Mg₃Sr₂Ba (P4/mmm) by r²SCAN (remark: metallic, and in good metals electrons carry most of the heat) => B/G 1.63, longitudinal wave velocity 3.55 km s⁻¹, S-wave velocity V_S 2.06 km s⁻¹, average sound velocity 2.29 km s⁻¹, Debye temp. 202 K, κ_min 0.37 W m-1 K-1
MnMoNb₆ (I4/mmm) by r²SCAN (remark: metallic, and in good metals electrons carry most of the heat) => B/G 3.05, longitudinal wave velocity 5.21 km s⁻¹, S-wave velocity V_S 2.49 km s⁻¹, average sound velocity 2.80 km s⁻¹, Debye temp. 324 K, κ_min 0.86 W m-1 K-1
Rb2CeSc2Se6 (C2/m) by r2SCAN+rVV10 => B/G 1.79, longitudinal wave velocity 3.72 km s⁻¹, S-wave velocity V_S 2.11 km s⁻¹, average sound velocity 2.34 km s⁻¹, Debye temp. 223 K, κ_min 0.45 W m-1 K-1
YGdO₂ (R3̄m) by r²SCAN (remark: metallic, and in good metals electrons carry most of the heat) => B/G 2.15, longitudinal wave velocity 5.32 km s⁻¹, S-wave velocity V_S 2.85 km s⁻¹, average sound velocity 3.18 km s⁻¹, Debye temp. 360 K, κ_min 0.88 W m-1 K-1
Co₃YO₆ (C2/m) by r2SCAN+U => B/G 1.76, longitudinal wave velocity 7.34 km s⁻¹, S-wave velocity V_S 4.17 km s⁻¹, average sound velocity 4.64 km s⁻¹, Debye temp. 625 K, κ_min 1.8 W m-1 K-1
CaCs₂F₄ (I4/mmm) by r²SCAN => B/G 2.29, longitudinal wave velocity 3.76 km s⁻¹, S-wave velocity V_S 1.98 km s⁻¹, average sound velocity 2.21 km s⁻¹, Debye temp. 237 K, κ_min 0.56 W m-1 K-1
PtIr₂La₄ (I4̄2d) by r²SCAN (remark: metallic, and in good metals electrons carry most of the heat) => B/G 3.82, longitudinal wave velocity 3.04 km s⁻¹, S-wave velocity V_S 1.34 km s⁻¹, average sound velocity 1.51 km s⁻¹, Debye temp. 151 K, κ_min 0.36 W m-1 K-1
BiFe2ScO6 (R3) by r2SCAN+U => B/G 2.28, longitudinal wave velocity 6.22 km s⁻¹, S-wave velocity V_S 3.27 km s⁻¹, average sound velocity 3.66 km s⁻¹, Debye temp. 480 K, κ_min 1.4 W m-1 K-1
CuPt₂Pd₂ (Immm) by r²SCAN (remark: metallic, and in good metals electrons carry most of the heat) => B/G 3.66, longitudinal wave velocity 4.36 km s⁻¹, S-wave velocity V_S 1.95 km s⁻¹, average sound velocity 2.20 km s⁻¹, Debye temp. 269 K, κ_min 0.77 W m-1 K-1
Rh₄NdB₄ (P4₂/nmc) by r²SCAN (remark: metallic, and in good metals electrons carry most of the heat) => B/G 2.33, longitudinal wave velocity 6.33 km s⁻¹, S-wave velocity V_S 3.31 km s⁻¹, average sound velocity 3.70 km s⁻¹, Debye temp. 483 K, κ_min 1.4 W m-1 K-1
rock-salt HoSb by r2SCAN+rVV10 (remark: metallic, and in good metals electrons carry most of the heat) => B/G 1.58, longitudinal wave velocity 3.91 km s⁻¹, S-wave velocity V_S 2.29 km s⁻¹, average sound velocity 2.54 km s⁻¹, Debye temp. 247 K, κ_min 0.50 W m-1 K-1
AlZn₄La₅ (P4/mmm) by r²SCAN (remark: metallic, and in good metals electrons carry most of the heat) => B/G 1.85, longitudinal wave velocity 3.71 km s⁻¹, S-wave velocity V_S 2.08 km s⁻¹, average sound velocity 2.31 km s⁻¹, Debye temp. 230 K, κ_min 0.49 W m-1 K-1
BaPt(CN)₄·4H₂O (C2/c) by r2SCAN+rVV10 => B/G 2.94, longitudinal wave velocity 3.61 km s⁻¹, S-wave velocity V_S 1.75 km s⁻¹, average sound velocity 1.96 km s⁻¹, Debye temp. 259 K, κ_min 0.78 W m-1 K-1
Zn₄Rh₅Ni (P4/mmm) by r²SCAN (remark: metallic, and in good metals electrons carry most of the heat) => B/G 2.47, longitudinal wave velocity 5.41 km s⁻¹, S-wave velocity V_S 2.78 km s⁻¹, average sound velocity 3.11 km s⁻¹, Debye temp. 392 K, κ_min 1.1 W m-1 K-1
Al₃V₂Ti (Cmmm) by r²SCAN (remark: metallic, and in good metals electrons carry most of the heat) => B/G 1.70, longitudinal wave velocity 7.02 km s⁻¹, S-wave velocity V_S 4.03 km s⁻¹, average sound velocity 4.48 km s⁻¹, Debye temp. 539 K, κ_min 1.4 W m-1 K-1
SnSc₆S₄ (Cmcm) by r²SCAN (remark: metallic, and in good metals electrons carry most of the heat) => B/G 2.18, longitudinal wave velocity 6.13 km s⁻¹, S-wave velocity V_S 3.27 km s⁻¹, average sound velocity 3.65 km s⁻¹, Debye temp. 404 K, κ_min 0.97 W m-1 K-1
AlLa₃S₆ (Cmc2₁) by r2SCAN+rVV10 => B/G 2.57, longitudinal wave velocity 4.89 km s⁻¹, S-wave velocity V_S 2.47 km s⁻¹, average sound velocity 2.77 km s⁻¹, Debye temp. 279 K, κ_min 0.63 W m-1 K-1
Cu₂CaBS₄ (I4̄2m) by r²SCAN (remark: metallic, and in good metals electrons carry most of the heat) => B/G 2.32, longitudinal wave velocity 5.78 km s⁻¹, S-wave velocity V_S 3.03 km s⁻¹, average sound velocity 3.38 km s⁻¹, Debye temp. 395 K, κ_min 1.0 W m-1 K-1
AgPdSbO4 (Imma) by r²SCAN => B/G 4.34, longitudinal wave velocity 4.75 km s⁻¹, S-wave velocity V_S 1.99 km s⁻¹, average sound velocity 2.25 km s⁻¹, Debye temp. 281 K, κ_min 0.85 W m-1 K-1
RuK₃O₃ (Cmcm) by r²SCAN => B/G 2.06, longitudinal wave velocity 4.25 km s⁻¹, S-wave velocity V_S 2.30 km s⁻¹, average sound velocity 2.57 km s⁻¹, Debye temp. 283 K, κ_min 0.67 W m-1 K-1
GaBi₂₅O₃₉ (P1) by r²SCAN => B/G 1.58, longitudinal wave velocity 3.14 km s⁻¹, S-wave velocity V_S 1.84 km s⁻¹, average sound velocity 2.04 km s⁻¹, Debye temp. 238 K, κ_min 0.58 W m-1 K-1
FeCu₇La₆Sr₂O₂₀ (Pm) by r2SCAN+U => B/G 2.28, longitudinal wave velocity 5.88 km s⁻¹, S-wave velocity V_S 3.09 km s⁻¹, average sound velocity 3.46 km s⁻¹, Debye temp. 444 K, κ_min 1.2 W m-1 K-1
Sn₂Pd₆Ge (P6̄2m) by r²SCAN (remark: metallic, and in good metals electrons carry most of the heat) => B/G 3.55, longitudinal wave velocity 4.42 km s⁻¹, S-wave velocity V_S 2.00 km s⁻¹, average sound velocity 2.25 km s⁻¹, Debye temp. 264 K, κ_min 0.72 W m-1 K-1
La6WO12 (R-3) by r²SCAN => B/G 2.42, longitudinal wave velocity 5.56 km s⁻¹, S-wave velocity V_S 2.87 km s⁻¹, average sound velocity 3.21 km s⁻¹, Debye temp. 380 K, κ_min 0.99 W m-1 K-1
CuPt₃Zr₂Si₄ (P4̄m2) by r²SCAN (remark: metallic, and in good metals electrons carry most of the heat) => B/G 2.35, longitudinal wave velocity 5.41 km s⁻¹, S-wave velocity V_S 2.82 km s⁻¹, average sound velocity 3.15 km s⁻¹, Debye temp. 375 K, κ_min 0.98 W m-1 K-1
Ce(HPO3)2 (P-3m1) by r2SCAN+rVV10 => B/G 2.06, longitudinal wave velocity 4.17 km s⁻¹, S-wave velocity V_S 2.26 km s⁻¹, average sound velocity 2.53 km s⁻¹, Debye temp. 316 K, κ_min 0.85 W m-1 K-1
CaBaAs₂ (P6̄m2) by r2SCAN+rVV10 => B/G 1.68, longitudinal wave velocity 4.26 km s⁻¹, S-wave velocity V_S 2.45 km s⁻¹, average sound velocity 2.72 km s⁻¹, Debye temp. 258 K, κ_min 0.52 W m-1 K-1
InYO₃ (Pnma) by r²SCAN => B/G 2.60, longitudinal wave velocity 6.21 km s⁻¹, S-wave velocity V_S 3.13 km s⁻¹, average sound velocity 3.51 km s⁻¹, Debye temp. 446 K, κ_min 1.3 W m-1 K-1
SnLiF₅ (C2/c) by r²SCAN => B/G 1.81, longitudinal wave velocity 3.07 km s⁻¹, S-wave velocity V_S 1.73 km s⁻¹, average sound velocity 1.93 km s⁻¹, Debye temp. 237 K, κ_min 0.62 W m-1 K-1
CuRu₄V₃ (R3̄m) by r²SCAN (remark: metallic, and in good metals electrons carry most of the heat) => B/G 2.46, longitudinal wave velocity 6.46 km s⁻¹, S-wave velocity V_S 3.32 km s⁻¹, average sound velocity 3.72 km s⁻¹, Debye temp. 469 K, κ_min 1.3 W m-1 K-1
Ru₅V₄Sc (P4/mmm) by r²SCAN (remark: metallic, and in good metals electrons carry most of the heat) => B/G 2.32, longitudinal wave velocity 6.27 km s⁻¹, S-wave velocity V_S 3.28 km s⁻¹, average sound velocity 3.67 km s⁻¹, Debye temp. 454 K, κ_min 1.2 W m-1 K-1
Cd₃HgTe₄ (P4̄m2) by r2SCAN+rVV10 => B/G 3.17, longitudinal wave velocity 3.11 km s⁻¹, S-wave velocity V_S 1.47 km s⁻¹, average sound velocity 1.65 km s⁻¹, Debye temp. 151 K, κ_min 0.32 W m-1 K-1